Simulation summary

[r²SCAN+rVV10] TiN(001) on MoO2(010) (remark: this method failed its lab check): work of separation = 1.55 J/m², work of adhesion (at most twice the metal's surface energy) = 1.55 J/m², contact angle = 98 degrees
[r²SCAN shifted to the HSE06 gap] SrB2O2(OH)4 in C2/c, no. 15: onset of direct absorption at 1 per μm = 7.59 eV, calculated onset above band gap = 0.36 eV, onset of direct absorption at 10 per μm = 8.29 eV, direct absorption at 589 nm = 0.00 per μm, efficiency of an ideal solar cell 0.5 μm thick by direct absorption = 0.0 %
[DFT-r2SCAN] monoclinic CoGe: bulk modulus = 169 GPa
[DFT-PBEsol] Ti3NbC3 in Cmcm, no. 63: bulk modulus = 232 GPa
[r²SCAN+U] Fr2RbFeF6 in Fm-3m: mean spins with what they induce (Fe) = 5 μB
[DFT-r2SCAN] Cu4AgSn in C2, no. 5: volume = 14 Å³ per atom
[r²SCAN+rVV10] C10H8AgN2O10V4 in P-1, no. 2: net moment = 0.0 μB per atom
[DFT-r2SCAN] Mn2W3N5 in P-6m2, no. 187: energy of formation = -0.5 eV per atom
[AM05] antiperovskite Sc3InN in Pm-3m, +1% uniaxial strain along [001]: density of states within about 0.2 eV of the Fermi level = 0.491 states/eV per atom
[OFR2] NiAu7 in Fm-3m, no. 225: energy of formation = 0.1 eV per atom
[r²SCAN+U and HSE06] Ca2MnVO7 in Cm: elastic constant (C11) = 132 GPa, elastic constant (C12) = 56.3 GPa, elastic constant (C13) = 67.5 GPa, elastic constant (C22) = 103 GPa, elastic constant (C23) = 68.6 GPa, elastic constant (C33) = 113 GPa
[r²SCAN+rVV10] MgZrN2(105) slab in I41/amd, no. 141: surface energy = 1.9 J/m²
[DFT-HSE06] HfO2 in Pca21, interstitial O next to interstitial O: binding energy (positive if they attract) (O_i(0) + O_i(0) → O_i–O_i(0)) = 0.17 eV, binding energy (positive if they attract) (O_i(-2) + O_i(0) → O_i–O_i(-2)) = 0.33 eV
[r²SCAN+rVV10] Pt2B(0001) (P63/mmc)/TaIrTe4(001) (Pmn21) interface: work of separation = 1.61 J/m², shortest distance across = 2.67 Å, contact potential = 0.88 eV
[PET-OMat-S (machine-learned potential)] Ta2Al3 in C2/m, no. 12: energy of formation = -0.2 eV per atom [expt.: Ta2Al3 (phase not stated): formation enthalpy -94.6 kJ/mol (298 K, Knudsen effusion mass spectrometry)]
[r²SCAN+rVV10] Y5BTe2 in Pbam, no. 55: states at Fermi level with spin-orbit coupling = 0.60 per eV per atom
[DFT-r2SCAN] AgZnAl2 in R-3m, no. 166: energy of formation = 0.0 eV per atom
[r²SCAN+rVV10] MgSc2WTe6 in P-1: density = 6.10 g/cm³, energy above competing phases = 52 meV/atom, cohesive energy = 4.28 eV/atom, states at Fermi level = 0.12 per eV per atom
[DFT-r2SCAN] Ta2O5 in Cm, no. 8, at T = 300 K: lattice thermal conductivity = 2.4 W/(m K), isotopically pure lattice thermal conductivity = 2.4 W/(m K), lattice thermal conductivity in 100 nm grains = 2.0 W/(m K), lattice thermal diffusivity = 1.0 mm²/s, isochoric heat capacity = 2.38 MJ/(m³ K), heat capacity weighted anharmonic linewidth percent of frequency = 3.2 [expt.: Ta2O5 (phase not stated): thermal conductivity 0.2 W/(m K) (thin film coating, photothermal displacement)]
[DFT-r2SCAN] CuPdAsO6 in P-31c: magnetisation = 0.26 T, spin polarisation at Fermi level = -99 %
[DFT-r2SCAN] Rh6In3Sn2B2 in P-62m, no. 189: bulk modulus = 160 GPa
[DFT-r2SCAN] In3Ga2P3Sb2 in R3m, +3% uniaxial strain along [1-100]: lowest optical phonon at the zone centre (negative if imaginary) = 27.31 cm⁻¹
[r²SCAN+rVV10] CaHfSb in P4/nmm, no. 129: elastic constant (C11) = 120 GPa, elastic constant (C12) = 68.6 GPa, elastic constant (C13) = 31.9 GPa, elastic constant (C33) = 122 GPa, elastic constant (C44) = 38.4 GPa, elastic constant (C66) = 63.7 GPa
[DFT-r2SCAN] Mg14Ag13 in Pm-3m, no. 221: shear modulus = 34 GPa, Young's modulus = 88 GPa
[DFT-r2SCAN] NaGdO2(101) slab in I41/amd, no. 141, Na-terminated, with O beneath: empty surface states below conduction bottom = 0.67 eV, tensile surface stress averaged over directions = 0.2 N/m
[DFT-HSE06] Ag2MgHgF6 in R-3, no. 148 (remark: doubtful: it includes the strain energy of another functional's geometry): energy of formation = -2.0 eV per atom
[WC] TiPtPd2 in P4/mmm, no. 123 (remark: doubtful: the average over energy may be far from the value at the Fermi level itself, and can even change the other way): density of states within about 0.4 eV of the Fermi level = 0.717 states/eV per atom
[PET-MAD-S 1.6 (machine-learned potential)] AlInGaBSbAs3 in Pm, no. 6: shear modulus (Hill average) = 41.29 GPa, Young's modulus (Hill average) = 103.0 GPa, highest zone-centre vibration of the computed cell = 539.9 cm⁻¹, energy of mixing from AlInGaBAs4 and AlInGaBSb4 in the Pm structure = -10.27 meV/atom, Poisson's ratio (Hill average) = 0.248, Vickers hardness (empirical estimate) = 6.234 GPa
[r²SCAN+rVV10 shifted to the HSE06 gap] Rb3PbCl5 in Pnma: refractive index at 589 nm (along a) = 1.78, refractive index at 589 nm (along b) = 1.81, refractive index at 589 nm (along c) = 1.80
[r²SCAN+rVV10] SrCaRhSi in R3m, no. 160: volume = 29 Å³ per atom
[DFT-PBEsol] MgMnSe2 in P-4m2, +2% biaxial strain in the (001) plane, other dimensions held: mean distance to the nearest neighbour = 2.562 Å, shortest distance from Mn to its first shell of neighbours = 2.547 Å, longest distance from Mn to its first shell of neighbours = 2.547 Å
[r²SCAN + SOC] TaNiTe5 in Cmcm, no. 63, conduction-band electrons (remark: The undoped crystal's own electrons and holes change the coefficient by 10 μV/K or more up to 10²⁰ per cm³ at 300 K, up to 10²⁰ at 600 K and up to 10²¹ at 900 K, and the second set's often at heavier doping and lower temperature too. Those values hang on the overlap, and on giving electrons and holes the same relaxation time. r2SCAN can close a real gap. HSE06 gives these bands no gap): Seebeck coefficient at 600 K (doping 1e+18 per cm³) = -2 μV/K, Seebeck coefficient at 600 K (doping 1e+19 per cm³) = -2 μV/K, Seebeck coefficient at 600 K (doping 1e+20 per cm³) = -2 μV/K, Seebeck coefficient at 600 K (doping 1e+21 per cm³) = -4 μV/K